DFT results

Task: estimate the r2SCAN result for SrNi3Zn9 [C2/m].
Answer: interband ε2 (0.5 eV) 117, interband ε2 (0.75 eV) 58, interband ε2 (1 eV) 36, interband ε2 (1.25 eV) 26, interband ε2 (1.5 eV) 20 and interband ε2 (2 eV) 19

Q: What does r2SCAN give for the (21-31) surface of ScZrMnNi3 [R3m]?
A: The surface energy is 2.07 J/m2.

Q: What does r2SCAN shifted to the HSE06 gap give for Rb2WF8 [Imm2]?
A: The onset of direct absorption at 1 per μm is 5.90 eV, the theoretical onset above band gap is 0.49 eV, the onset of direct absorption at 10 per μm is 6.54 eV, the direct absorption at 589 nm is 0.00 per μm and the efficiency of an ideal solar cell 0.5 μm thick by direct absorption is 0.0 %.

Q: What does r2SCAN+rVV10 give for SrPrCuSe3 [Pnma]?
A: The bulk modulus is 51 GPa.

Task: estimate the vdW-DF-cx result for HfMoSi [Pnma].
Answer: net magnetic moment 0.00 μB/atom

Task: estimate the LDA result for TiCuB [P-3m1] ((0001) in-plane biaxial strain of -1.5%) (remark: doubtful: the average over energy may be far from the value at the Fermi level itself, and can even change the other way).
Answer: density of states within about 0.2 eV of the Fermi level 0.521 states/eV per atom

Q: What does r2SCAN give for Au2Sb [C2/m]?
A: The absorption of a small sphere in water (400 to 700 nm) is 13 μm²/μm³ and the absorption of a small sphere in water (700 to 1350 nm) is 3.3 μm²/μm³.

Task: estimate the r2SCAN+rVV10 result for Sr5LaSe6 [C2/m].
Answer: interband ε2 (3 eV) 0.09 and interband ε2 (5 eV) 5.4

Task: estimate the r2SCAN+rVV10 shifted to the HSE06 gap result for Ga2ZrCl6 [P21/c].
Answer: onset of direct absorption at 1 per μm 3.59 eV, theoretical onset above band gap 0.16 eV, onset of direct absorption at 10 per μm 3.70 eV, direct absorption at 589 nm 0.00 per μm and efficiency of an ideal solar cell 0.5 μm thick by direct absorption 1.1 %

Task: estimate the r2SCAN+rVV10 result for beta-BaZn2As2.
Answer: net magnetic moment 0.00 μB/atom

Q: What does r2SCAN+U+rVV10 give for ordered Cs0.5K0.5CoBr3 [C2/c]?
A: The field gradient Vzz (Cs) is 4.51 ×10²¹ V/m², the field gradient's asymmetry (Cs) is 0.37, the quadrupole coupling size (Cs) is 0.374 MHz, the highest NQR line (Cs) is 0.079 MHz, the field gradient Vzz (K) is -0.74 ×10²¹ V/m² and the field gradient's asymmetry (K) is 0.33.

Q: What does HSE06 give for a V_C^0 center (site 2 of 3) in Hf8C5N3 [R-3m] (32-atom simulation cell)?
A: The density of states within about 0.4 eV of the Fermi level is 0.185 states/eV per atom.

Q: What does r2SCAN give for Rb2IClF6 [P1]?
A: The energy above hull is 19 meV/atom, the cohesive energy is 3.00 eV/atom, the density is 3.59 g/cm³ and the formation energy with spin-orbit coupling is -2.055 eV/atom.

Q: What does DD-RSH-CAM give for Li2CaMgI6 [R3]?
A: The theoretical smallest direct gap is 5.315 eV.

Task: estimate the r2SCAN+rVV10 result for glassy La18.2Ti18.2O63.6 (remark: a learned potential made the glass).
Answer: harmonic heat capacity (100 K) 0.195 J/(g K), harmonic heat capacity (150 K) 0.286 J/(g K), harmonic heat capacity (200 K) 0.355 J/(g K), harmonic heat capacity (250 K) 0.404 J/(g K), harmonic heat capacity (300 K) 0.440 J/(g K) and harmonic heat capacity (400 K) 0.485 J/(g K)

Task: estimate the GAM result for Sc2AlN3 [I4/mmm] (under uniaxial strain of +0.75% in the [001] direction).
Answer: lowest optical phonon at the zone centre (negative if imaginary) -62.85 cm⁻¹

Q: What does r2SCAN+rVV10 shifted to the HSE06 gap give for TlPtH2Cl8 [C2/m]?
A: The refractive index at long wavelengths is 2.26, the electronic permittivity is 5.13, the refractive index at 589 nm is 2.31, the birefringence at long wavelengths is 0.235, the birefringence at 589 nm is 0.491 and the onset of direct absorption at 1 per μm is 0.98 eV.

Q: What does r2SCAN give for Y2NbRu2 [Immm]?
A: The colour CIELAB (L*) is 80, the colour CIELAB (a*) is 2, the colour CIELAB (b*) is 0.00 and the colour CIELAB (C*) is 2.

Q: What does r2SCAN+rVV10 give for Ba2GaSbAs [P21/m]?
A: The colour CIELAB (L*) is 62, the colour CIELAB (a*) is 1, the colour CIELAB (b*) is -7 and the colour CIELAB (C*) is 7.

Task: estimate the vdW-DF-cx result for Heusler HfCo2Sn [Fm-3m].
Answer: theoretical band gap 0.00 eV

Q: What does r2SCAN give for FePdPtCu [I-4m2]?
A: The nearest neighbours (Fe–Pd) is 2.63 Å, the nearest neighbours (Fe–Pt) is 2.63 Å and the nearest neighbours (Pd–Cu) is 2.63 Å.

Task: estimate the r2SCAN result for ordered ScIn0.25Al0.75 [Pmma].
Answer: mean Bader charge (Sc) 1.26 e, mean Bader charge (In) -1.42 e and mean Bader charge (Al) -1.21 e

Q: What does HISS give for Mg4PdCu2 [R-3m]?
A: The volume is 17.7 Å³/atom.

Task: estimate the r2SCAN+U result for Ba2YCrO6 [Fm-3m].
Answer: effective density of valence states at 300 K 7e+20 per cm³, distance to the next valence band of its spin 0.35 eV and distance to the valence top of the other spin 0.35 eV

Q: What does r2SCAN give for NiRhSi [P4/nmm]?
A: The mean interband ε2 from 800 to 2500 nm is 28.

Q: What does r2SCAN give for MnFe6Ge6 [P6/mmm]?
A: The mean phonon frequency (Mn) is 99 cm-1, the mean phonon frequency (Fe) is 218 cm-1 and the mean phonon frequency (Ge) is 165 cm-1.

Q: What does r2SCANh give for AgCu2PS4 [Pmn21]?
A: The theoretical band gap is 2.26 eV.

Task: estimate the r2SCAN result for In2GaN3 [P-3m1] (at 10 GPa) (remark: without LO-TO splitting).
Answer: highest zone-center phonon frequency 625 cm-1

Q: What does r2SCAN give for SrAsF5 [Pbcm]?
A: The formation energy is -3.09 eV/atom.

Q: What does r2SCAN give for Hf2V3Co [R-3m]?
A: The phonon energy below which half of the resistivity at 77 K lies is 15 meV.

Task: estimate the r2SCAN+U+rVV10 result for KZnCrCl6 [P-31c].
Answer: other spins edge below the valence band top 0.19 eV and other spins edge above the conduction band bottom 1.09 eV

Task: estimate the HSE06 result for Hg2MgZn3S6 [Cm] (shear strain of +6.75% between the [001] and [010] directions).
Answer: lowest optical phonon at the zone centre (negative if imaginary) 26.78 cm⁻¹